First-principles data

HSE06 run on MgAuCsTe₂ (space group Cmme), (010) plane strained biaxially by -3% finished: computed minimum direct band gap = 3.010 eV, energy relative to the unstrained structure = 5.651 meV per atom, direction-averaged in-plane stress σ_ip (positive for tension) = -0.850 GPa
rMGGAC run on TiAl3-type Pt₃V, (100) plane strained biaxially by +1.5% finished: average DOS within approximately ±0.2 eV of the Fermi level = 0.826 states/eV per atom, mean Fermi velocity ⟨v_F⟩ = 3.574 10⁵ m/s, spin polarization P close to the Fermi level = 53.12 %, maximum local spin moment = 1.188 μB [experiment: unstrained Pt3V (phase not stated): ordered moment = 1 μB (for V, 1.7 K, atomically ordered)]
SevenNet-0 (machine-learned potential) run on chromium gallium carbide (space group R-3m) finished: cell volume per atom = 11 Å^3/atom
rev-vdW-DF2 run on Rh₃Se₈ (space group R-3), gallium atom occupying a rhodium lattice site, 1 of 9 replaced finished: average DOS within approximately ±0.4 eV of the Fermi level = 0.358 states/eV per atom
r2SCAN run on Ni3Sn-type Rh₃Mo finished: wavenumber shift per unit pressure of the highest-lying mode = 2.1 cm-1/GPa, −∂ln ν/∂ln V for the topmost phonon mode = 2.61, minimum mode Grüneisen parameter γ_min (ω ≥ 50 cm-1) = 1.59, bulk modulus of elasticity = 295 GPa
r2SCAN run on SnGaZn₄Y₆ (space group C2/m) finished: ⟨d⟩ from the Sn site to its 8 NNs = 3.175 Å
PBEsol run on AgBa₂RbBr₆ (space group R3) finished: static ε_r = 7
r2SCAN run on MgCa₂Si₂ (space group P4/mbm) finished: unscreened plasma frequency = 3.21 eV, Fermi velocity v_F (rms) = 4.36 ×10⁵ m/s, ρ·λ = 23.0 ×10⁻¹⁶ Ω m², minimum plasma energy ħω_p = 2.97 eV, plasma frequency along the direction where it is highest = 3.64 eV, best-axis ρλ = 14.9 ×10⁻¹⁶ Ω m²
r2SCAN+rVV10 run on MgTl₃K₃Br₈ (space group R-3m) finished: electron DOS effective mass = 2.7 m_0, effective density of states at the conduction band edge at 300 K = 1.1e+20 cm^-3, ΔE to next CB = 0.00 eV, hole mass = 1.1 m_0, m_h* (DOS) = 1.2 m_0, N_V (300 K) = 3.2e+19 cm^-3
r2SCAN+U run on vanadium(II) phosphate (space group Cmce) finished: cell volume per atom = 10 Å^3/atom
r2SCAN+rVV10 with HSE06 band edges run on LaSb₃Te₆ (space group P2₁/m), hydrogen interstitial, under the most favorable growth conditions for the defect finished: formation energy for E_F in the middle of the band gap = 1.61 eV
r2SCAN+rVV10 run on SnTl₃Ca₄ (space group P4/mmm) finished: r2SCAN+rVV10 work of adhesion to GaN(10−10) = 2.11 J m-2, γ_int with GaN(10−10) (r2SCAN+rVV10) = 0.71 J m-2, r2SCAN+rVV10 wetting ratio with GaN(10−10) = 1.42